Calculated properties

PET-OMat-S (machine-learned potential) run on PtNi7 intermetallic (P-6m2) finished: conventional cell volume = 92.15 Å³, number of atoms in the cell = 8, volume per atom = 11.52 Å³